First-principles data

| crystal | space group | case | method | result |
|---|---|---|---|---|
| La4N2Se3 | C2/c, #15 | electrons | HSE06 with spin–orbit coupling | maximum power factor divided by relaxation time at 300 K 8.4 ×10¹⁰ W/(m K² s); maximum power factor divided by relaxation time at 600 K 16 ×10¹⁰ W/(m K² s); maximum power factor divided by relaxation time at 900 K 22 ×10¹⁰ W/(m K² s) |
| CrPd3Pt4 | I4/mmm, #139 | - | r2SCAN | shear elastic modulus 72.6 GPa; modulus of elasticity 196 GPa; Poisson's ratio 0.35; D_calc 16 g/cm3; K 219 GPa; universal anisotropy index A^U 0.55 |
| Pt5Cd | P4/mmm, #123 | - | OFR2 | electronic density of states near the Fermi level (within about 0.2 eV) 1.264 states/eV per atom |
| VCr2Mn3 | P4/mmm, #123 | - | r2SCAN | volume magnetization μ0M 0.25 T; P(EF) 42 % |
| Ga5Ge2 | C2/m, #12 | - | r2SCAN | V/N 23 A^3/atom |
| K2CdPb | Cmcm, #63 | - | HSE06 | calculated band gap Eg 0.2 eV |
| Hf5Co4 | C2/m, #12 | - | r2SCAN | interband ε2 at 0.5 eV 85; interband ε2 at 0.75 eV 51; interband ε2 at 1 eV 39; interband ε2 at 1.25 eV 36; interband ε2 at 1.5 eV 32; interband ε2 at 2 eV 26 |
| Si2SSe3 | C2, #5 | - | HSE06 | calculated band gap Eg 3.5 eV |